Simulation summary

At the DFT-LDA level, tetragonal LaMnNP (space group P4/nmm) (remark: doubtful) shows a unit-cell volume (Z = 2) of 112.9 Å³.